Simulation summary

| formula | space group | case | theory | remark | result |
|---|---|---|---|---|---|
| cubic BP | - | (100) surface plane | DFT (r2SCAN) | may be polar | surface energy σ 2.4 J m-2 |
| Nb3Te4 (10-10) (P6_3/m)/Si3Ge (110) (P-4m2) [diamond structure (100)] | - | - | r2SCAN+rVV10 | this method failed a lab check: work of separation | work of separation (WoS) 1.23 J m-2 |
| TaTiMo10 | C2/m | - | r2SCAN+SOC | - | atomic volume 16 A^3/atom |
| Sc3Cu4Sn2 | P-62m | - | DFT (r2SCAN) | - | 3d-projected local density of states at the Fermi level per eV per scandium atom 1.05; 3d-projected local density of states at the Fermi level per eV per copper atom 0.16; 5s-projected local density of states at the Fermi level per eV per tin atom 0.015; 5p-projected local density of states at the Fermi level per eV per tin atom 0.33 |
| In4Ga3Sb7 | Imm2 | point defect Ti_In (site 1 of 4), 1 out of 8 | DFT (LDA) | doubtful: the moment doesn't fit the electron count, so bands are partly filled on this k-mesh | net spin magnetization integrated over the cell 0.558 Bohr magnetons; largest atomic spin magnetic moment 0.414 Bohr magnetons |
| BeHgS2 | P-4m2 | - | DFT-PBEsol | - | frequency of the highest optical mode at Γ in the computed cell 530.6 cm-1 |
| La2PdCuSi2 | P-6m2 | - | DFT (r2SCAN) | - | electronic DOS at the Fermi energy 0.30 per eV per atom |
| C13H14BrNO | P-1 | - | r2SCAN+rVV10 | - | E_f -0.1 eV per atom |
| Pd(111) on KMgF3(110) (cubic perovskite structure) | - | - | r2SCAN+rVV10 with HSE06 band edges | - | n-SBH 4.12 eV |
| AcSbS | P4/nmm | - | r2SCAN+rVV10 | - | average net Bader charge per Ac atom 1.94 e; average net Bader charge per Sb atom -0.54 e; average net Bader charge per S atom -1.41 e |
| Ba3TeO6 | R-3 | - | DFT (r2SCAN) | - | hull distance 17 meV per atom; atomization energy per atom 5.02 eV per atom; ρ_calc 6.18 g cm⁻³; DFT+SOC formation energy -2.474 eV per atom |
| LaRu2Sb2 | I4/mmm | - | DFT-PBEsol | - | E_f -0.5 eV per atom |
| Si14C86 glass (density 2.737 g/cm³) | - | - | r2SCAN+rVV10 | a learned potential made the glass; this method failed its lab check; its conductivities tend to be low | Allen–Feldman thermal conductivity κ_AF at T = 600 K 2.06 W/m·K |
| Mg3Pd2Al9 | Immm | - | DFT (r2SCAN) | - | ρλ along the worst axis 18.8 ×10⁻¹⁶ Ω m² |
| D022 TiAl3 | I4/mmm | - | DFT (r2SCAN) | - | reflectance at a wavelength of 450 nm 53 %; reflectance at a wavelength of 550 nm 58 %; reflectance at a wavelength of 633 nm 50 %; reflectance at a wavelength of 650 nm 50 % |
| Ca2TiTaO6 | P2_1/m | - | r2SCAN+U | - | average net Bader charge per Ca atom 1.60 e; average net Bader charge per Ti atom 2.08 e; average net Bader charge per Ta atom 2.97 e; average net Bader charge per O atom -1.37 e |
| Sr2FeTaO6 | Fm-3m | - | r2SCAN+U | - | electron DOS effective mass 5.2 mₑ; conduction band effective density of states N_c at 300 K 3e+20 cm^-3; energy separation to the next conduction band of the same spin 0.00 eV; valence-band hole effective mass 1.1 mₑ; hole density-of-states effective mass 2.9 mₑ; effective valence band density of states (300 K) 1.2e+20 cm^-3 |
| Co3Pd5Ni2 | P3m1 | - | MACE-MPA-0 (machine-learned potential) | - | G_H 64.29 GPa; VRH Young's modulus 170.9 GPa; C11 268.3 GPa; C12 141.3 GPa; C13 98.83 GPa; C33 288.9 GPa |
| GaN | - | point defect K_Ga | hybrid DFT (HSE06) | - | ZPL (e⁻ capture at q = -1) 1.62 eV; Franck-Condon shift d_FC for capture of an electron by a center of charge -1 0.74 eV; mean energy of the phonons coupled to electron capture by a center of charge -1 56 meV; lower bound on the electron–phonon coupling strength (Huang–Rhys S) for electron capture at defect charge -1 13.1; classical energy barrier to non-radiative electron capture by the defect in charge state -1 0.27 eV; peak photon energy emitted if electron capture by the -1 charge state is radiative 0.89 eV |
| NiPtSi2 | Pmc2_1 | (110) surface plane, spin polarisation off | DFT (r2SCAN) | - | surface energy σ 1.4 J m-2 |
| NbPd2Zn | P4/mmm | - | DFT (r2SCAN) | - | average net Bader charge per Nb atom 0.99 e; average net Bader charge per Pd atom -0.70 e; average net Bader charge per Zn atom 0.41 e |
| Ti3InN | Cmmm | - | DFT (r2SCAN) | - | saturation magnetization 0.051 T; spin polarization at the Fermi level 8 % |
| YRhZn2 | Cmcm | - | DFT (r2SCAN) | - | ρλ along the worst axis 32.1 ×10⁻¹⁶ Ω m² |
| Ta2CrB2 | P4/mbm | - | DFT (r2SCAN) | - | average net Bader charge per Ta atom 1.27 e; average net Bader charge per Cr atom 0.24 e; average net Bader charge per B atom -1.39 e |